First-principles data

Q: What does r2SCAN give for Mn in Pt at 700 K?
A: The free energy of segregation to grain boundaries is 0.096 eV, the segregation energy at the deepest site is -0.120 eV and the volume added per dissolved atom is -1.138 Å³.